Simulation summary

compound, symmetry, theory, unit cell volume [Å³], number of atoms in the cell
LaCuP, "Cmcm, No. 63", PBEsol, 231.6, 12